First-principles data

compound; symmetry; method; result
Cr2Ru3Rh4; No. 2; DFT (r2SCAN); "cell volume V 242.1 Å³; number of atoms in the cell 18; volume per atom 13.45 Å³"
ScTiS3; C2/m; DFT (r2SCAN); "cell volume V (20 atoms) 391.2 Å³; volume per atom 19.56 Å³"
Ti6C; No. 162; HSE12s; cell volume V (Z = 1) 109.0 Å³
TaFe4Zn; No. 216; DFT (r2SCAN); "cell volume V 305.3 Å³; number of atoms in the cell 24; volume per atom 12.72 Å³"
HgZnS2; No. 160; DFT-LDA; "cell volume V (hexagonal axes) 257.0 Å³; number of atoms in the cell 12"
Rb2PdCl4; P4/mmm; HSEsol; "cell volume V 223.7 Å³; number of formula units Z 1"
Zn3SeO6; No. 148; r2SCAN+rVV10; "cell volume V (hexagonal axes) 620.4 Å³; number of formula units Z 6"
Y5NiRu4; No. 123; DFT (r2SCAN); "cell volume V 194.4 Å³; number of formula units Z 1"
ZrZn3; No. 194; DFT (PBE); "cell volume V 132.0 Å³; number of atoms in the cell 8"
Ca2Ni7; No. 166; DFT (r2SCAN); "cell volume V (hexagonal axes) 751.7 Å³; number of atoms in the cell 54"
La2Mn2Rh3B4; No. 69; MACE-MPA-0 (machine-learned potential); "cell volume V 631.0 Å³; number of atoms in the cell 44"
Ti3Ag4; I4/mmm; DFT (r2SCAN); "cell volume V 236.5 Å³; number of formula units Z 2"
La2HfRh4Si3; No. 115; BEEF-vdW; "cell volume V 187.9 Å³; number of formula units Z 1; volume per atom 18.79 Å³"
BaRuAs; No. 129; DFT (PBEsol); "cell volume V 165.7 Å³; number of formula units Z 2"
CaAs2P; No. 2; r2SCAN+rVV10; cell volume V (Z = 2) 175.8 Å³
ZnGa2Se3Te; No. 5; DFT (r2SCAN); "cell volume V 724.2 Å³; number of atoms in the cell 28"
RbKFeBr4; No. 2; r2SCAN+U+rVV10; "cell volume V (14 atoms) 473.5 Å³; volume per atom 33.82 Å³"
PbSn4Se5; No. 12; PET-OMat-S (machine-learned potential); "cell volume V 564.7 Å³; number of atoms in the cell 20"
Cu2SnTaTe5; P-4; r2SCAN+rVV10; "cell volume V 1055 Å³; number of formula units Z 4"
ZrTiGe2Te2; No. 99; hybrid DFT (HSE06); "cell volume V 121.7 Å³; number of formula units Z 1"
hexagonal ZrO; -; DFT-LDA; "cell volume V 73.80 Å³; number of formula units Z 3"
Cu3AsS4; Pmn21; DFT (r2SCAN); "cell volume V 289.4 Å³; number of atoms in the cell 16"
ZnCN2; No. 166; PET-MAD-S 1.6 (machine-learned potential); "cell volume V (hexagonal axes) 126.6 Å³; number of formula units Z 3; volume per atom 10.55 Å³"
VWC2; No. 187; PET-MAD-S 1.6 (machine-learned potential); "cell volume V 45.57 Å³; number of formula units Z 1"